Simulation summary

r²SCAN+rVV10 gives Mg(NH₂)₂ (space group I-42d) a volume of the unit cell (28 atoms) of 273.6 Å³ and a volume per atom of 9.770 Å³.
MS1 predicts that Pb₃Si₃N₈ (space group P-6) has a volume of the unit cell of 194.8 Å³ and a number of formula units Z of 1.
r²SCAN predicts that Pd14AgBi (space group P4/mmm) has a volume of the unit cell of 249.1 Å³ and a number of formula units Z of 1.
r²SCAN+rVV10 predicts that HfNi₈InGa₆ (space group Pm-3m) has a volume of the unit cell (Z = 1) of 203.8 Å³ and a volume per atom of 12.74 Å³.
r²SCAN predicts that La₂Mg₃Ag (space group P4₃32) has a volume of the unit cell (Z = 4) of 633.6 Å³.
PBEsol gives Sr₂CaRuO₆ (space group Fm-3m) (remark: not the ground state) a volume of the unit cell of 541.8 Å³, a number of formula units Z of 4 and a volume per atom of 13.54 Å³.
r²SCAN+D3(BJ) gives AlGa₃As₃P (space group R3m) a volume of the unit cell (hexagonal axes) of 527.9 Å³ and a number of formula units Z of 3.
r²SCAN+U gives Mg₂MnO₃ (space group Immm) a volume of the unit cell of 118.7 Å³, a number of atoms in the cell of 12 and a volume per atom of 9.890 Å³.
r²SCAN gives Cd2STe (space group P3m1) a volume of the unit cell of 240.5 Å³ and a number of formula units Z of 2.
r²SCAN gives Lu17Ga18ZrO53N (space group P3m1) a volume of the unit cell (90 atoms) of 1069 Å³.
LDA predicts that ordered HgSn₀.₅Si₀.₅Bi₂ (space group I-4) has a volume of the unit cell (16 atoms) of 548.4 Å³.
r²SCAN predicts that Mn₂Pd₃ (space group I4/mmm) (remark: not the ground state) has a volume of the unit cell of 150.3 Å³, a number of formula units Z of 2 and a volume per atom of 15.03 Å³.
PBEsol predicts that Ba₃AsSb (space group Pm-3m) has a volume of the unit cell (Z = 1) of 229.3 Å³.
PET-OMat-S (machine-learned potential) gives Ti4Ir3 (space group R-3) a volume of the unit cell (hexagonal axes) of 635.9 Å³ and a number of formula units Z of 6.
r²SCAN+rVV10 gives YAgTe₂ (space group P-42₁m) a volume of the unit cell (Z = 2) of 234.5 Å³ and a volume per atom of 29.31 Å³.
PBEsol gives Au₃NbTe₄ (space group Ima2) a volume of the unit cell (Z = 4) of 862.7 Å³.
r²SCAN gives LaIrAl₆ (space group P4/mmm) a volume of the unit cell of 155.1 Å³ and a number of atoms in the cell of 8.
r²SCAN predicts that WMoIrAg (space group Pmm2) has a volume of the unit cell of 61.33 Å³ and a number of atoms in the cell of 4.
r²SCAN+rVV10 gives Pt3Ga2Sb (space group Cmcm) a volume of the unit cell (24 atoms) of 430.6 Å³.
TM predicts that ordered Ba₁.₅Ca₀.₅AuO₂Cl (space group Pm) has a volume of the unit cell of 285.3 Å³ and a number of atoms in the cell of 12.
PBEsol predicts that Ru₂NiCuAl₄ (space group I4mm) has a volume of the unit cell (Z = 2) of 204.3 Å³.
r²SCAN+rVV10 predicts that TaPd₂Ni (space group P4/mmm) has a volume of the unit cell (4 atoms) of 56.62 Å³.
r²SCAN gives Na₃MgSbO₅ (space group C2/m) a volume of the unit cell of 453.6 Å³ and a number of formula units Z of 4.
r²SCAN predicts that Mg₃TaIr₄ (space group P4/mmm) has a volume of the unit cell (Z = 1) of 119.9 Å³.